DFT results

Calculations on holes in Cd4TeSe3 (R3m) with r²SCAN+SOC (remark: The undoped crystal's own electrons and holes change the coefficient by 10 μV/K or more up to 10¹⁹ per cm³ at 600 K and up to 10¹⁹ at 900 K, and the second set's often at heavier doping and lower temperature too. Those values, of which some even have their sign reversed, hang on the gap, and on giving electrons and holes the same relaxation time. r2SCAN usually makes a gap too narrow. HSE06 gives these bands a gap of 0.63 eV) yield a Seebeck coefficient at 900 K (doping 1e+18 per cm³) of -104 μV/K, a Seebeck coefficient at 900 K (doping 1e+19 per cm³) of 157 μV/K and a Seebeck coefficient at 900 K (doping 1e+20 per cm³) of 137 μV/K.

With r2SCAN, we obtain for trigonal Cu₃P (No. 164) a permittivity at 633 nm (ε1) of 2.2 and a permittivity at 633 nm (ε2) of 26.

With HSE06, we obtain for Ba2HoAsO6 (Fm-3m) (remark: 4f levels left out) a computed band gap of 5.30 eV.

Calculations on tetragonal Ta₂MoZn (No. 123) with r2SCAN yield a reflectance (450 nm) of 51 %, a reflectance (550 nm) of 55 %, a reflectance (633 nm) of 59 % and a reflectance (650 nm) of 59 %.

Calculations on orthorhombic CaMg₇Al₅ (No. 44) with r2SCAN yield an energy of formation of -0.07 eV/atom.

Calculations on cubic Y₁₂Zn₆Sn (No. 204) with r2SCAN yield a reflectance (450 nm) of 53 %, a reflectance (550 nm) of 59 %, a reflectance (633 nm) of 58 % and a reflectance (650 nm) of 57 %.

With r²SCAN+SOC, we obtain for orthorhombic Ca₂CoRh₂ (No. 71) an orbital moments (spins along a, Co) of 0.094 μB.

With r2SCAN, we obtain for orthorhombic TiRhAs (No. 62) a reflectance (450 nm) of 53 %, a reflectance (550 nm) of 53 %, a reflectance (633 nm) of 55 % and a reflectance (650 nm) of 55 %.

With r2SCAN, we obtain for LaScPt2 (R-3m) an elastic constant (C11) of 155 GPa, an elastic constant (C12) of 81.9 GPa, an elastic constant (C13) of 76.9 GPa, an elastic constant (C33) of 97.0 GPa, an elastic constant (C44) of 36.4 GPa and an elastic constant (C14) of -2.3 GPa.

With r2SCAN, we obtain for a (1 0 1̄)-oriented monoclinic Ba₂ZnGa surface (No. 11) a surface energy of 0.36 J/m2.

With r2SCAN, we obtain for Gd4Al4O11 (P1) an elastic constant (C24) of 5.9 GPa, an elastic constant (C25) of -0.4 GPa, an elastic constant (C26) of 15.1 GPa, an elastic constant (C34) of 3.9 GPa, an elastic constant (C35) of -2.0 GPa and an elastic constant (C36) of 9.1 GPa.

Calculations on an Inᵢ center in cubic CaIn₂O₄ (No. 227) with r²SCAN with HSE06 band edges yield a unpaired electrons (charge +3) of 0.00, a unpaired electrons (charge +2) of 1 and a unpaired electrons (charge +1) of 0.00.